{"compound": "AgP2VS6", "space_group": "P2/c", "method": "PBEsol+DMFT", "electronic specific heat coefficient Cel/T [mJ/(mol K²)]": 76.15}
{"compound": "CoFe2Cr", "space_group": "I-4m2", "system": "in the unit cell of CrFe2Rh", "method": "PBEsol+DMFT", "electronic specific heat coefficient Cel/T [mJ/(mol K²)]": 46.24}
{"compound": "FeHfBC", "space_group": "P4/nmm", "system": "biaxially strained by +3% in the (001) plane", "method": "PBEsol+DMFT", "remark": "not the ground state", "electronic specific heat coefficient Cel/T [mJ/(mol K²)]": 14.408}
{"compound": "W4V2CN5", "space_group": "P3m1", "system": "on the lattice of Nb4V2CN5", "method": "PBEsol+DMFT", "electronic specific heat coefficient Cel/T [mJ/(mol K²)]": 20.33}
{"compound": "VS2", "space_group": "R-3m", "method": "PBEsol+DMFT", "electronic specific heat coefficient Cel/T [mJ/(mol K²)]": 10.245}
{"compound": "corundum-type V2O3", "system": "biaxially strained by +0.5% in the (11-20) plane", "method": "PBEsol+DMFT", "electronic specific heat coefficient Cel/T [mJ/(mol K²)]": 77.10}
{"compound": "AgPt2Pd2Sr", "space_group": "Imm2", "method": "PBEsol+DMFT", "electronic specific heat coefficient Cel/T [mJ/(mol K²)]": 5.778}
{"compound": "Co2HfMg", "space_group": "Fm-3m", "method": "PBEsol+DMFT", "electronic specific heat coefficient Cel/T [mJ/(mol K²)]": 3.000}
{"compound": "Ir2Nb2SiGe", "space_group": "P-6m2", "method": "PBEsol+DMFT", "electronic specific heat coefficient Cel/T [mJ/(mol K²)]": 4.086}
{"compound": "RhIr3Cr12", "space_group": "Fm-3", "method": "PBEsol+DMFT", "electronic specific heat coefficient Cel/T [mJ/(mol K²)]": 88.02}
{"compound": "Fe2YLaC4", "space_group": "P1", "system": "superlattice, 1/1 stacking", "method": "PBEsol+DMFT", "electronic specific heat coefficient Cel/T [mJ/(mol K²)]": 20.736}
{"compound": "ScRh2Si", "space_group": "I4/mmm", "system": "(100) surface, 4.1 Å film", "method": "PBEsol+DMFT", "electronic specific heat coefficient Cel/T [mJ/(mol K²)]": 6.272}
{"compound": "Ni5AsTe2", "space_group": "Fmmm", "method": "PBEsol+DMFT", "electronic specific heat coefficient Cel/T [mJ/(mol K²)]": 16.208}
{"compound": "Nb2Si3C5", "space_group": "I-4m2", "method": "PBEsol+DMFT", "electronic specific heat coefficient Cel/T [mJ/(mol K²)]": 6.34}
{"compound": "Ti2TaC", "space_group": "P63/mmc", "system": "at 10 GPa", "method": "PBEsol+DMFT", "electronic specific heat coefficient Cel/T [mJ/(mol K²)]": 9.280}
{"compound": "W2VSe4Te2", "space_group": "P3m1", "system": "-2% biaxial strain in the (0001) plane", "method": "PBEsol+DMFT", "electronic specific heat coefficient Cel/T [mJ/(mol K²)]": 34.785}
{"compound": "IrPtRu2Ni4Si4", "space_group": "I4mm", "method": "PBEsol+DMFT", "electronic specific heat coefficient Cel/T [mJ/(mol K²)]": 31.63}
{"compound": "CoLu", "space_group": "Cmcm", "method": "PBEsol+DMFT", "electronic specific heat coefficient Cel/T [mJ/(mol K²)]": 5.548}
{"compound": "In3Nb2Sc", "space_group": "Cmmm", "method": "PBEsol+DMFT", "electronic specific heat coefficient Cel/T [mJ/(mol K²)]": 7.698}
{"compound": "Ti3B2O", "space_group": "C2/m", "method": "PBEsol+DMFT", "electronic specific heat coefficient Cel/T [mJ/(mol K²)]": 4.212}
{"compound": "L12 Pt3Ti", "space_group": "Pm-3m", "method": "PBEsol+DMFT", "electronic specific heat coefficient Cel/T [mJ/(mol K²)]": 2.976}
{"compound": "HfSc3Ni2", "space_group": "Fmm2", "method": "PBEsol+DMFT", "electronic specific heat coefficient Cel/T [mJ/(mol K²)]": 23.676}
{"compound": "VTiHfN3", "space_group": "P3m1", "method": "PBEsol+DMFT", "electronic specific heat coefficient Cel/T [mJ/(mol K²)]": 24.708}
{"compound": "VCu", "space_group": "P4/mmm", "method": "PBEsol+DMFT", "electronic specific heat coefficient Cel/T [mJ/(mol K²)]": 6.978}